Crystal	Space group	System	Functional	Remark	Result	experiment
MnGaGe	P4/nmm	-2% biaxial strain in the (001) plane	SOGGA	-	density of states within about 0.2 eV of the Fermi level 0.588 states/eV per atom; spin polarisation near the Fermi level -44.62 %; largest spin moment on one atom 1.806 μB	unstrained MnGaGe (Cu2Sb type, P4/nmm): ordered moment = 1.66 μB (for Mn, M(I) site)
Na2CuAuBr6	P1	-	r²SCAN+rVV10	-	energy of formation -0.85 eV/atom	-
Rb2H(BH4)	Imm2	-	r²SCAN	-	mean Bader basin volume (Rb) 28.7 Å³; mean Bader basin volume (B) 3.7 Å³; mean Bader basin volume (H) 13.5 Å³	-
BeSeO3·H2O	P212121	Cu on Be's site, in the growth that favours it most	r²SCAN with HSE06 band edges	-	formation energy with Fermi level in mid gap 0.88 eV	-
PSCl	P3m1	-	rev-vdW-DF2	-	lowest optical phonon at the zone centre (negative if imaginary) 92.00 cm⁻¹	-
CaTe2O5	Pbcn	-	r²SCAN + SOC	-	valence spin splitting 0.00 meV; valence spin splitting coefficient α 0.00 eV Å; conduction spin splitting 0.00 meV; conduction spin splitting coefficient α 0.00 eV Å	-
Pd5Pt5Cu2	C2/m	-	r²SCAN	-	mean Bader charge (Pd) 0.04 e; mean Bader charge (Pt) -0.19 e; mean Bader charge (Cu) 0.39 e	-
Ca3ZrSi2O9	P21/c	P_Si defect, 4e site at (0.4, 0.14, 0.81), most favorable growth conditions for the defect	r²SCAN with HSE06 band edges	further charges may be stable	formation energy with Fermi level at valence band top (charge +1) -3.33 eV; formation energy with Fermi level at valence band top (charge 0) 1.57 eV; formation energy with Fermi level at valence band top (charge -1) 6.50 eV	-
Pb2AuI7	P-1	-	r²SCAN+rVV10	-	elastic constant (C44) 10.0 GPa; elastic constant (C55) 7.9 GPa; elastic constant (C66) 11.3 GPa; elastic constant (C14) -2.1 GPa; elastic constant (C15) -3.1 GPa; elastic constant (C16) 0.3 GPa	-
K3U2HfS6	C2/m	-	r²SCAN	-	states at Fermi level with spin-orbit coupling 0.33 per eV per atom	-
Cu (111) (Fm-3m)/Cu2CdSiTe4 (001) (I-42m) stack	-	-	r²SCAN+rVV10	this method failed a lab check: work of separation	work of separation 1.14 J/m²	-
Co5Ga	Cmmm	-	r²SCAN	-	log moment slope with log volume 0.53; hydrostatic bulk modulus 181 GPa	-
Pb5Se3Te2	Immm	-	DFT-LDA	-	lowest optical phonon at the zone centre (negative if imaginary) -32.33 cm⁻¹	-
bismuth telluride iodide (BiTeI)	P21/m	Mn_Bi defect	DD-RSH-CAM	-	transition level above valence band (0/-1) 0.18 eV; transition level below conduction band (0/-1) 1.63 eV	-
BaSb2Se4	Cmcm	-	r²SCAN+rVV10	-	energy above hull 77 meV/atom; cohesive energy 3.53 eV/atom; density 5.70 g/cm³; formation energy with spin-orbit coupling -0.860 eV/atom	-
hexagonal dysprosium(III) oxide	-	-	r²SCAN	-	bulk modulus 158 GPa	Dy2O3 (Ia-3): bulk modulus = 150 GPa (293 K)
BaSiAs2	I-42d	-	r²SCAN + SOC	-	valence spin splitting 11 meV; valence spin splitting coefficient α 0.23 eV Å; conduction spin splitting 0.00 meV	-
Na2Ga2O2SeS	Pm	-	r²SCAN	-	energy above hull 9 meV/atom; cohesive energy 3.94 eV/atom; density 3.57 g/cm³	-
Ti10Ga4Sn3	Pmma	-	r²SCAN	the magnetic order is undecided	net moment 0.00 μB/atom	-
ZrTiCSe	P-3m1	-	r²SCAN	-	elastic constant (C11) 303 GPa; elastic constant (C12) 81.3 GPa; elastic constant (C13) 93.8 GPa; elastic constant (C33) 322 GPa; elastic constant (C44) 131 GPa; elastic constant (C14) -11.6 GPa	-
MgLa2TlN	P4/mmm	-	HSE	-	bulk modulus 73 GPa	-
MoV2TaC4	R3m	-	r²SCAN	-	density 8.980 g/cm³; mean distance to the nearest neighbour 2.128 Å; lattice constant a 3.042 Å; lattice constant c 29.55 Å; mean distance from the Mo site to its 6 nearest neighbours 2.177 Å	-
CdTa3B8	P6/mmm	-	SevenNet-0 (machine-learned potential)	-	lowest optical phonon at the zone centre (negative if imaginary) -131.5 cm⁻¹	-
KHSe3	P-1	-	r²SCAN+rVV10	-	energy above hull 50 meV/atom; cohesive energy 2.72 eV/atom; density 3.46 g/cm³	-